According to DFT (r2SCAN), BaCuGa2 (R-3m) has a volume of 23.8 Å³ per atom.